Crystal & Space group & Case & Functional & Result \\
\hline
Zn$_{2}$AsO$_{5}$H & P-1 & free carriers (electrons) & HSE06 + spin-orbit coupling & Seebeck coefficient (1e+18 cm⁻³ doping, 900 K) -509 uV/K; Seebeck coefficient (1e+19 cm⁻³ doping, 900 K) -313 uV/K; Seebeck coefficient (1e+20 cm⁻³ doping, 900 K) -136 uV/K \\
OsCeSi$_{3}$ & I4mm & Mössbauer hyperfine parameters of 189Os & DFT (r2SCAN) & isomer shift δ at the Os site referred to the iridium-189 source -0.48 mm/s \\